DFT results

We ran r2SCAN+rVV10 on MgSiN₂(010) (β-NaFeO2 type) covered by Pd(111) (remark: this method failed its lab check) and found that its separation work is 2.07 J/m2, its adhesion work (no more than twice the surface energy of the metal) is 2.07 J/m2 and its equilibrium wetting angle θ_eq is 84 deg. When Ta-terminated Ta₂N(10−11) (ε-Fe2N type) covered by Zn(0001) is calculated with r2SCAN+rVV10, the separation work is 3.19 J/m2, the adhesion work (no more than twice the surface energy of the metal) is 1.15 J/m2, the equilibrium wetting angle θ_eq is 0 deg and the interfacial separation is 1.67 Å. When P-31m Ta₂N(11-2-1)/F-43m ZnTe(110) is calculated with r2SCAN+rVV10 (remark: this method failed a lab check: work of separation), the ideal work of separation (W_sep) is 1.67 J/m2. When F-43m BP(110)/P6₃/mmc MoTe₂(0001) is calculated with r2SCAN+rVV10, the ideal work of separation (W_sep) is 0.348 J/m2, the minimum interfacial distance is 3.59 Å and the interface dipole is 0.215 eV. When Ca-terminated CaZrO₃(010) (orthorhombic perovskite type) covered by Ta(110) is calculated with r2SCAN+rVV10 (remark: this method failed a lab check: a work of adhesion's change between two substrates), the separation work is 1.66 J/m2, the adhesion work (no more than twice the surface energy of the metal) is 1.66 J/m2 and the equilibrium wetting angle θ_eq is 115 deg. When P6₃/mmc Mg(0001)/Cmcm TiSi₂(001), coincidence cell 3 is calculated with r2SCAN+rVV10, the ideal work of separation (W_sep) is 1.77 J/m2, the minimum interfacial distance is 2.64 Å and the Φ(Mg) − Φ(TiSi₂) is -0.727 eV. When P4/nmm ZrSiS(001)/Pnma GeS(001) is calculated with r2SCAN+rVV10 (remark: this method failed a lab check: work of separation), the ideal work of separation (W_sep) is 0.481 J/m2. We ran r2SCAN+rVV10 on Pnma GeS(001) on Fd-3m Si(100) and found that its ideal work of separation (W_sep) is 0.98 J/m2, its minimum interfacial distance is 2.14 Å and its interface dipole is -0.08 eV. We ran r2SCAN+rVV10 on Pm-3m PrB₆(111)/R-3m Bi₂Te₃(0001) (remark: this method failed a lab check: work of separation) and found that its ideal work of separation (W_sep) is 0.406 J/m2. We ran r2SCAN+rVV10 on Fm-3m Na2O(111) on I41/amd HfSiO4(100) and found that its ideal work of separation (W_sep) is 0.886 J/m2, its minimum interfacial distance is 1.88 Å and its interface dipole is -2.75 eV. We ran r2SCAN+rVV10 on Fm-3m CrN(100) on R-3m KYS2(10-14) and found that its ideal work of separation (W_sep) is 0.679 J/m2, its minimum interfacial distance is 2.53 Å and its interface dipole is 0.577 eV. We ran r2SCAN+rVV10 on Fm-3m Al(110)/Pnnm RuSb₂(110) (remark: this method failed a lab check: work of separation) and found that its ideal work of separation (W_sep) is 1.60 J/m2. When PbF₂(110) (fluorite type) covered by Ag(111) is calculated with r2SCAN+rVV10 (remark: this method failed a lab check: a work of adhesion's change between two substrates), the separation work is 0.47 J/m2, the adhesion work (no more than twice the surface energy of the metal) is 0.47 J/m2 and the equilibrium wetting angle θ_eq is 128 deg. We ran r2SCAN+rVV10 on Pmn21 WTe2(001) on F-43m AlSb(110) (remark: this method failed a lab check: work of separation) and found that its ideal work of separation (W_sep) is 0.215 J/m2. We ran r2SCAN+rVV10 on Pm-3m Ti₃InN(111)/Fm-3m Cu(111), coincidence cell 3 and found that its ideal work of separation (W_sep) is 3.53 J/m2, its minimum interfacial distance is 2.48 Å and its Φ(Ti₃InN) − Φ(Cu) is -0.351 eV. We ran r2SCAN+rVV10 on R-3m KLuS2(0001) on R3m InSe(0001) and found that its ideal work of separation (W_sep) is 0.24 J/m2, its minimum interfacial distance is 3.50 Å and its interface dipole is -1.99 eV. When P-3m1 MgCl₂(0001)/P-4m2 InGaSb₂(112) [zincblende (110)] is calculated with r2SCAN+rVV10, the ideal work of separation (W_sep) is 0.141 J/m2, the minimum interfacial distance is 3.75 Å and the interface dipole is -0.0632 eV. When F-43m TiNiSn(110) on Imma BaPbO3(001) is calculated with r2SCAN+rVV10, the ideal work of separation (W_sep) is 4.40 J/m2 and the minimum interfacial distance is 1.82 Å. We ran r2SCAN+rVV10 on Fm-3m Cu(100)/I-43d Y₂C₃(100) and found that its ideal work of separation (W_sep) is 1.98 J/m2, its minimum interfacial distance is 1.98 Å and its Φ(Cu) − Φ(Y₂C₃) is 1.70 eV. We ran r2SCAN+rVV10 on P-6m2 WN(10-10) on Cmce LaOS(201) (remark: this method failed a lab check: work of separation) and found that its ideal work of separation (W_sep) is 1.22 J/m2. We ran r2SCAN+rVV10 on P-3m1 HfTe₂(0001)/P6₃mc ZnS(0001)A (remark: this method failed a lab check: work of separation) and found that its ideal work of separation (W_sep) is 0.218 J/m2. We ran r2SCAN+rVV10 on Pbam Ca2SnO4(101) on Pm-3m SrTiO3(110) and found that its ideal work of separation (W_sep) is 1.26 J/m2, its minimum interfacial distance is 2.02 Å and its interface dipole is -1.37 eV. We ran r2SCAN+rVV10 on P6₃/mmc Tl(0001)/R3m MoS₂(0001) (remark: this method failed a lab check: work of separation) and found that its ideal work of separation (W_sep) is 0.52 J/m2. When I41/amd YVO4(100) on P63/mmc SrCuAs(0001) is calculated with r2SCAN+rVV10, the ideal work of separation (W_sep) is 0.92 J/m2, the minimum interfacial distance is 2.48 Å and the interface dipole is 2.38 eV. When R-3m Cs₂O(0001)/Pbca ZnAs(001) is calculated with r2SCAN+rVV10, the ideal work of separation (W_sep) is 0.371 J/m2, the minimum interfacial distance is 3.75 Å and the interface dipole is -2.30 eV. When P4/nmm ThOSe(001)/Fd-3m C(100) is calculated with r2SCAN+rVV10, the ideal work of separation (W_sep) is 1.15 J/m2 and the minimum interfacial distance is 1.95 Å. When Fd-3m LuRh₂(111)/R-3m Ti₅Al₂C₃(0001) is calculated with r2SCAN+rVV10, the ideal work of separation (W_sep) is 5.28 J/m2, the minimum interfacial distance is 2.62 Å and the Φ(LuRh₂) − Φ(Ti₅Al₂C₃) is 0.41 eV. We ran r2SCAN+rVV10 on Al-terminated LiAlO₂(101) (γ-LiAlO2 type) covered by TiN(001) (remark: this method failed a lab check: a work of adhesion's change between two substrates) and found that its separation work is 1.81 J/m2, its adhesion work (no more than twice the surface energy of the metal) is 1.81 J/m2 and its equilibrium wetting angle θ_eq is 89 deg. When Pt(001) on Ti5Si3(10−10) (Mn5Si3 structure) is calculated with r2SCAN+rVV10 (remark: this method failed its lab check), the separation work is 5.42 J/m2, the adhesion work (no more than twice the surface energy of the metal) is 5.00 J/m2 and the equilibrium wetting angle θ_eq is 0 deg. When Pt(111) on HfO2(100) (polar orthorhombic hafnia structure) is calculated with r2SCAN+rVV10 (remark: this method failed a lab check: a work of adhesion's change between two substrates), the separation work is 1.42 J/m2, the adhesion work (no more than twice the surface energy of the metal) is 1.42 J/m2 and the equilibrium wetting angle θ_eq is 109 deg. When P4/nmm SrHCl(001)/F-43m GaAs(100) is calculated with r2SCAN+rVV10, the ideal work of separation (W_sep) is 0.465 J/m2, the minimum interfacial distance is 2.90 Å and the interface dipole is -0.354 eV. We ran r2SCAN+rVV10 on Fm-3m ZrC(100) on Pm-3m LaCd(110) and found that its ideal work of separation (W_sep) is 2.09 J/m2, its minimum interfacial distance is 2.33 Å and its Φ(ZrC) − Φ(LaCd) is 0.749 eV.